- Mg-Zr-Co compound MgZrCo4 (F-43m, cubic): DFT (LDA) magnetic moment 0.74 μB/formula unit
- Hf-Mn-Cu compound HfMn2Cu3 (P4/mmm, tetragonal): DFT-HSE06 magnetic moment 0.46 μB/formula unit
- Re2FeNi12Rh8B6 (Fm-3m): DFT-r2SCAN magnetic moment 8.79 μB/formula unit
- Ac2HPO2 (Cm, monoclinic): r2SCAN+D4 magnetic moment 0.00 μB/formula unit
- chalcopyrite zinc germanium phosphide (I-42d, tetragonal): r2SCANh magnetic moment 0.00 μB/formula unit
- sodium lithium chromium fluoride (Na4Li6Cr5F24) (P-4, tetragonal): r2SCAN+U (remark: the magnetic order is undecided) magnetic moment 16.00 μB/formula unit
- VSn2Se4Te2 (C2/m): DFT (LDA) (remark: not the ground state) magnetic moment 0.57 μB/formula unit
- Pt-Ga-Al compound PtGaAl (R-3m, rhombohedral): DFT-r2SCAN magnetic moment 0.00 μB/formula unit
- lithium titanium oxide (Li3Ti4O8) (P-4m2, tetragonal): DFT-r2SCAN (remark: the magnetic order is undecided) magnetic moment 0.08 μB/formula unit
- calcium platinum silicide (CaPt3Si2) (C2/m, monoclinic): DFT-r2SCAN magnetic moment 0.00 μB/formula unit
- hafnium molybdenum silicide (Hf2MoSi2) (P4/mbm, tetragonal): DFT-r2SCAN magnetic moment 0.00 μB/formula unit
- Co-Mg compound CoMg (P-6m2, hexagonal): SCAN (remark: another spin order may be lower) magnetic moment 1.76 μB/formula unit
- Mg2Ga2Se4S (P-3m1, trigonal): rev-vdW-DF2 magnetic moment 0.00 μB/formula unit
- Ir-Pt-Ag compound IrPt4Ag3 (P3m1, trigonal): MS-B86bl (remark: doubtful) magnetic moment 0.27 μB/formula unit
- CdMnBi2 (P4/nmm): DFT-PBEsol (remark: not the ground state) magnetic moment 3.48 μB/formula unit
- chromium zirconium arsenide (CrZrAs2) (P-3m1, trigonal): DFT-PBEsol magnetic moment 0.00 μB/formula unit
- gold chromium telluride (AuCrTe4) (P2/m, monoclinic): r2SCAN+rVV10 magnetic moment 0.00 μB/formula unit
- inverse Heusler Fe2CoSi (F-43m, cubic): HSE12s (remark: doubtful: the cells may be in different spin or electronic states, so their differences needn't come from the stated change) magnetic moment 6.77 μB/formula unit
- Ag2CdVS2Te2 (Fmm2, orthorhombic): DFT-PBEsol (remark: another spin order may be lower) magnetic moment 1.02 μB/formula unit
- CuVTeSe (Pmm2): PBE+U (remark: another spin order may be lower) magnetic moment 2.01 μB/formula unit
- bismuth cobalt iridium selenide (Bi2CoIrSe2) (P21, monoclinic): r2SCAN+rVV10 magnetic moment 0.00 μB/formula unit
- gallium(III) sulfide (Imm2, orthorhombic): DFT-HSE06 magnetic moment 0.00 μB/formula unit
- lithium ruthenium fluoride (LiRuF6) (R-3, rhombohedral): LAK (remark: other calculations of this phase find no net moment) magnetic moment 3.00 μB/formula unit
- Hf-Zr compound HfZr2 (P63/mmc, hexagonal): DFT-r2SCAN magnetic moment 0.00 μB/formula unit